Computed values

| Compound | Symmetry | Case | Functional | Remark | Result |
|---|---|---|---|---|---|
| Hf2CuGa3 | No. 8 | - | r²SCAN | - | EFG Vzz (Cu) 1.98 ×10²¹ V/m²; asymmetry parameter η of the Cu EFG tensor 0.44; Cu quadrupolar coupling magnitude 10.5 MHz; position of the highest-frequency peak in the copper NQR spectrum 5.42 MHz |
| Ti3NbNi2 | Fmm2 | - | HSE06 | - | calculated Eg 0.00 eV |
| SrCa2BiN | No. 123 | Li_Sr defect | r2SCAN+rVV10 with HSE06 band edges | - | transition level ε(0/-1) measured from the VBM 0.00 eV; transition level ε(0/-1) measured down from the CBM 0.83 eV |
| Cd2SnSiP4 | No. 82 | - | r2SCAN+SOC | - | average electron effective mass 0.14 mₑ |
| Fm-3m Au(111) on I4/mcm Co2B(101) | - | - | r2SCAN+rVV10 | - | ideal work of separation (W_sep) 2.81 J/m^2; closest atomic contact across the interface 2.27 Å; work function difference (Au minus Co2B) 0.92 eV |
| LaMnAl4 | No. 51 | - | r²SCAN | - | incompressibility 72 GPa |
| Ba3SnP3 | No. 14 | Si_P defect, 4e (0.34, 0.03, 0.08), under optimal growth conditions for forming this defect | r2SCAN+rVV10 with HSE06 band edges | further charges may be stable | E_form (EF at midgap) 1.90 eV |
| Co10NiPtAl4 | No. 44 | - | r²SCAN | doubtful: the cells may be in different spin or electronic states, so their differences needn't come from the stated change | magnetic moment 0.94 Bohr magnetons per atom |